{"compound": "scheelite LuPO4", "method": "r²SCAN", "effective hole mass parallel to the ab plane [m_e]": 6.0, "mh* (∥ c) [m_e]": 7.3}
{"compound": "amorphous Si0.73Al0.22Ti0.05OxNy (N/(N+O) = 0.24)", "method": "a learned potential", "density ρ [g/cm^3]": 2.617, "atomic number density [atoms/nm³]": 76.975, "mean cationic coordination number": 4.078}
{"compound": "orthorhombic Mo-Cu-Pt compound Mo4Cu3Pt", "space_group": "Fmm2, orthorhombic", "system": "on the lattice of Mo4Ir3Pt", "method": "v2-sregTM", "N(E) within ~0.2 eV of EF [states/eV per atom]": 0.700}
{"compound": "orthorhombic SiS2(100) with a trigonal SiO2(10-10) overlayer", "method": "r2SCAN+rVV10", "minimum distance across the interface d_min [Å]": 1.64}